Simulation summary

[r2SCAN] Mg₄PtSn₃ in P4/mmm: calculated energy band gap = 0.0 eV
[HSEsol] Ca₂InNbO₆ in P2₁/c: calculated energy band gap = 5.2 eV
[DD-RSH-CAM] KZrNO5 in C2/c: calculated energy band gap = 6.2 eV
[PBEsol] AgBiSTe in P4/nmm, (100) surface, 9.4 Å film: calculated energy band gap = 0.5 eV
[HSE06] Al₃As₄Ga in P3m1: calculated energy band gap = 1.9 eV; vs experiment: Ga0.25Al0.75As (alloy, F-43m): band gap 2.0 eV (300 K, indirect, Schottky barrier photoresponse)
[HSE06] CsHfO₃Rb in C2/c: calculated energy band gap = 4.9 eV
[HSE06] Na₃Pr₂Se₆Sm in C2/m (remark: 4f levels left out): calculated energy band gap = 2.5 eV
[HSE06] CsEuMgTe₃ in Cmcm: calculated energy band gap = 0.0 eV
[HSE06] As₄SSc₆Te in C2/m, -2% axial strain in the [001] direction: calculated energy band gap = 0.0 eV
[HSE06] B₂Mn₅ in C2/c, +3% axial strain in the [010] direction: calculated energy band gap = 0.0 eV
[r2SCAN] PSe₃U₄ in P2/m: calculated energy band gap = 0.0 eV
[LDA+U] Cs2TiF6 in P-3m1: calculated energy band gap = 5.1 eV
[HSE06] tetragonal scheelite BiO₄V: calculated energy band gap = 3.4 eV
[HSE06] CdCuF₆Zn in P3̄1c: calculated energy band gap = 4.4 eV
[r2SCAN+rVV10] C₃₄H₂₆ in P1̄: calculated energy band gap = 1.9 eV
[HSE06] B₄Nb₃Ti in Pmm2: calculated energy band gap = 0.0 eV
[HSE06] AgCuGe2Te4 in Fmm2: calculated energy band gap = 0.0 eV
[HSE06] AlIn3N2PAs in Cm: calculated energy band gap = 0.0 eV
[HSE06] Ba₄In₂Se₅ in R3̄m: calculated energy band gap = 1.6 eV
[HSE06] Pb₀.₇₅₆Ca₀.₂₄₄Se in Fm3̄m, random solid solution: calculated energy band gap = 1.6 eV
[r2SCAN] Ag₂Au₃Sr₃ in Cmcm: calculated energy band gap = 0.0 eV
[r2SCAN] AuBa₆Ir in Fdd2: calculated energy band gap = 0.0 eV
[HSE03] PbZnSnS3 in P3m1: calculated energy band gap = 0.0 eV
[HSE06] Cd₄Mg₂S₃Se₂Te in Cm, under +1.8% shear between [100] and [010]: calculated energy band gap = 1.8 eV
[PBEsol] Au₅Cu₃ in P4/mmm, (110) slab, 8.0 Å thick: calculated energy band gap = 0.0 eV
[HSE06] AuScSe₃Sr in Cmcm: calculated energy band gap = 1.7 eV
[HSE06] BiMoO₄ in P2/c: calculated energy band gap = 1.5 eV
[LDA (VWN)] Al₂Sb₂Sr in R3̄m: calculated energy band gap = 0.0 eV
[r2SCAN0] LiO₄PZn in I4̄: calculated energy band gap = 7.3 eV
[PBEsol] Ba₃Mn₂O₅ in Immm, in the unit cell of Ba₃Cu₂O₅: calculated energy band gap = 0.0 eV
[r2SCAN] CaCoGe₂Mn in I4̄m2: calculated energy band gap = 0.0 eV
[HSE06] La₃O₁₂Rh₄Sr in Pm: calculated energy band gap = 0.0 eV